Simulation summary

rhombohedral Ag4Sb3Se8 [R-3m, rhombohedral] was studied in r2SCAN+rVV10, where its hyperbolic bandwidth equals 0.00 eV and its average imaginary part of the interband relative permittivity (800–2500 nm) equals 5.0.

Within r2SCAN with HSE06 band edges, an oxygen-for-phosphorus substitution in CdSiP2 chalcopyrite (remark: further charges may be stable) is found to have an E(+/−) - E_VBM of 1.64 eV and an E_CBM - E(+/−) of 0.37 eV.

AgMgVO4 [I-4] was studied in r2SCAN meta-GGA, where its first-order pressure coefficient of the electronic gap equals -32.3 meV/GPa, its calculated band gap volume deformation potential equals 1.95 eV, its calculated derivative of the smallest direct gap with respect to ln V equals 1.71 eV and its K equals 60.3 GPa.

Within rMS-RPBEl, trigonal TiNb3S8 [P-3m1, trigonal] (remark: doubtful: it includes the strain energy of another functional's geometry) is found to have a ΔH_f of -0.97 eV/atom.

Within HSE06 hybrid DFT, a hydrogen interstitial defect in h-BN [P63/mmc, hexagonal] is found to have a metastable E(+/0) - E_VBM of 3.61 eV, a metastable E_CBM - E(+/0) of 1.94 eV, a metastable E(0/−) - E_VBM of 2.48 eV and a metastable E_CBM - E(0/−) of 3.07 eV.

Within r2SCAN meta-GGA, alpha-Gd2S3 is found to have an electron density-of-states effective mass of 0.43 m₀, an effective density of states at the conduction band edge at 300 K of 7e+18 cm⁻³, an energy of the next same-spin conduction band above the lowest conduction band of 0.48 eV, a hole effective mass of 1.1 m₀, a valence band DOS mass of 1.6 m₀ and a valence-band effective DOS at 300 K of 5.1e+19 cm⁻³.

Within r2SCAN meta-GGA, orthorhombic TmPtSi [Pnma, orthorhombic] is found to have a lightness in the CIE L*a*b* color space of 72, an a* of -1, a colour coordinate b* of 5 and a CIELAB chroma C* of 5.

Sn2SeS3 [R-3m] was studied in r2SCAN+rVV10 shifted to the HSE06 gap, where its calculated absorption edge offset above E_g equals 0.71 eV, its photon energy at which the direct absorption coefficient reaches 10 μm⁻¹ equals 3.36 eV, its direct optical absorption coefficient α at λ = 589 nm equals 0.48 per μm and its ideal solar conversion efficiency of a 0.5 micron thick PV cell without phonon-assisted absorption equals 13.0 %.

Within r2SCAN+SOC, triclinic SrMoON2 [P1, triclinic] is found to have a SOC-induced valence-band spin splitting of 0.00 meV and a spin splitting of the conduction band of 5 meV.

Within HSE06 hybrid DFT, In vacancy in In2MoO4(TeO3)2 [P21/c] (site 4e at 0.18 0.74 0.13) is found to have an E(+/−) - E_VBM of 1.73 eV, an E_CBM - E(+/−) of 2.18 eV, an E(−/3−) - E_VBM of 1.81 eV and an E_CBM - E(−/3−) of 2.11 eV.

Within r2SCAN meta-GGA, cubic ordered Zr0.5Ti0.5Zn2 [F-43m, cubic] is found to have a minimum optical phonon frequency ω_min at the Γ point (imaginary modes negative) of 111.8 1/cm.

Within r2SCAN meta-GGA, cubic YAl [Pm-3m, cubic] is found to have a calculated band gap of 0.00 eV.

The (10-11) surface of rhombohedral BiScS2 [R-3m, rhombohedral] (outermost layer half a layer of Bi, subsurface S) was studied in r2SCAN meta-GGA, where its mean tensile surface stress (τ_11 + τ_22)/2 equals 0.6 N/m.

Within r2SCAN meta-GGA, tetragonal ordered Mg0.9375Zn0.0625O [P4/mmm, tetragonal] is found to have an electron density-of-states effective mass of 0.37 m₀, an effective density of states at the conduction band edge at 300 K of 5.7e+18 cm⁻³, a ΔE to next CB of 2.53 eV, a hole effective mass of 3.0 m₀, a valence band DOS mass of 4.5 m₀ and a valence-band effective DOS at 300 K of 2.4e+20 cm⁻³.

Within r2SCAN meta-GGA, rhombohedral Ti4VS8 [R-3m, rhombohedral] is found to have a saturation magnetization of 0.049 T and a spin polarization at E_F of -89 %.

Within r2SCAN+rVV10, orthorhombic Fr2SnBi2 [Ibam, orthorhombic] is found to have an E_hull of 2 meV per atom, a density ρ of 6.48 g cm⁻³ and a SOC-corrected formation energy of -0.409 eV/atom.

Within MACE-MPA-0 (machine-learned potential), rhombohedral TlInB2O6 [R-3, rhombohedral] is found to have a bulk modulus K of 132 GPa.

The magnesium self-interstitial in trigonal BaMg5Bi4 [P-3m1, trigonal] (in the growth that favours it most) was studied in r2SCAN+rVV10 with HSE06 band edges (remark: further charges may be stable), where its defect formation energy at the valence band maximum (q = +2) equals -0.18 eV, its defect formation energy at the valence band maximum (q = +1) equals 0.39 eV and its defect formation energy at the valence band maximum (q = 0) equals 0.97 eV.

Within r2SCAN meta-GGA, trigonal Ca3SrTa2O9 [P-3m1, trigonal] is found to have an electron effective mass of 0.65 m₀.

orthorhombic AuGeSe [Pca21, orthorhombic] was studied in r2SCAN meta-GGA, where its lightness in the CIE L*a*b* color space equals 78, its a* equals -1, its colour coordinate b* equals 6 and its CIELAB chroma C* equals 6.

tetragonal NbW4V5 [P4/mmm, tetragonal] was studied in r2SCAN+rVV10 (remark: doubtful), where its N(E) within ~0.2 eV of E_F equals 0.974 states/eV per atom.

Within HSE06 hybrid DFT, monoclinic Li5Au3Ti4O12 [C2/m, monoclinic] is found to have a ΔH_f of -2.30 eV/atom.

Within r2SCAN meta-GGA, CsZnAmS3 [Cmcm] is found to have a density ρ of 5.20 g cm⁻³, an energy relative to the most stable decomposition products of -15 meV per atom and a cohesive energy of 3.80 eV/atom.

triclinic SrMgCr(PO4)2 [P-1, triclinic] was studied in r2SCAN+U, where its elastic constant C11 equals 160 GPa, its elastic constant C12 equals 63.8 GPa, its elastic constant C13 equals 53.8 GPa, its elastic constant C22 equals 166 GPa, its elastic constant C23 equals 67.4 GPa and its elastic constant C33 equals 152 GPa.

Within r2SCAN meta-GGA, rhombohedral Be3ZnS2Se2 [R3m, rhombohedral] (-4.5% biaxial strain in the (0001) plane) (remark: without LO-TO splitting) is found to have a highest optical phonon frequency at Γ of 638 1/cm.

The (10-14) surface of trigonal GeAs4Te7 [P-3m1, trigonal] was studied in r2SCAN+D4, where its surface energy equals 0.33 J/m^2.

Within r2SCAN+rVV10, monoclinic CuSn2Sb3 [Cc, monoclinic] is found to have a mean atomic volume of 31.2 Å³ per atom.

Within r2SCAN meta-GGA, monoclinic SrMg3Si2 [C2/m, monoclinic] is found to have a bare plasma frequency ω_pl of 2.49 eV, a Fermi velocity v_F (rms) of 4.40 ×10⁵ m/s, a ρ·λ of 37.5 ×10⁻¹⁶ Ω m², a ħω_p,min of 1.22 eV, a Drude plasma energy (maximum over directions) of 2.96 eV and a figure of merit ρλ along the optimal transport axis of 27.8 ×10⁻¹⁶ Ω m².

Within r2SCAN meta-GGA, Y2IrPt3Si4 [P-4m2] (remark: metallic, and in good metals electrons carry most of the heat) is found to have a bulk-to-shear modulus ratio of 2.48, a longitudinal speed of sound of 5.11 km/s, a sound velocity v_T (shear mode) of 2.61 km/s, a mean sound velocity v_m of 2.93 km/s, a Debye temp. of 340 K and a minimal lattice thermal conductivity (k_min) of 0.87 W/m-K.

triclinic C16H12N2NiO8S4 [P-1, triclinic] was studied in r2SCAN+rVV10, where its C 2p orbital occupancy per atom equals 2.3, its DOS-weighted average of E − E_VBM over occupied C 2p states equals -6.42 eV, its O 2p orbital occupancy per atom equals 4.6, its DOS-weighted average of E − E_VBM over occupied O 2p states equals -4.90 eV, its S 3p orbital occupancy per atom equals 4.3 and its DOS-weighted average of E − E_VBM over occupied S 3p states equals -3.00 eV.

Within revM11, Hg3SSe2 [P3m1] is found to have a calculated band gap of 3.98 eV.

Within r2SCAN+rVV10, the (10-11) surface of Nb2PtTe6 [P-31m] (remark: perhaps lowered by a distortion) is found to have a surface energy of 0.29 J/m^2.